Compound  Symmetry  Method  Lightness (L*)  a* (CIELAB colour)  b*  CIELAB chroma C*
orthorhombic PtAgAu4  Cmc2_1, No. 36  DFT (r2SCAN)  82  1  6  6
tetragonal Rh2FeSi  I4/mmm, No. 139  DFT (r2SCAN)  77  -2  -5  5
orthorhombic Y3MgCu3  Cmcm, No. 63  DFT (r2SCAN)  85  -2  17  17
rhombohedral LaMgPd4Al2  R-3m, No. 166  DFT (r2SCAN)  83  3  14  14
hexagonal TbCuGe  P6_3mc, No. 186  DFT (r2SCAN)  78  4  16  17
tetragonal Nb2Co2Ga  P4/mbm, No. 127  DFT (r2SCAN)  81  1  -1  2
tetragonal MgPt2Ga  I4/mmm, No. 139  DFT (r2SCAN)  77  9  4  10
trigonal Ti2V3Mo4  P-3m1, No. 164  DFT (r2SCAN)  82  -1  2  2
Y2Au3Ga  Pmm2  DFT (r2SCAN)  77  1  10  10
MnNi2ZnN  P4/mmm  DFT (r2SCAN)  71  3  3  4
CaRhAuSi2  I-4m2  DFT (r2SCAN)  75  3  13  14
monoclinic Sc6PdAs2Se3  C2/m, No. 12  DFT (r2SCAN)  62  -5  -3  6